Formula & Symmetry & Case & Method & Hydrogen adsorption energy predicted by a machine-learning interatomic potential on a structure optimised by the potential rather than by DFT [eV] \\
\hline
Mn2TaSi & Fm-3m & (110) surface, slab: large & learned potential, on a structure that it relaxed and DFT didn't & -0.86 \\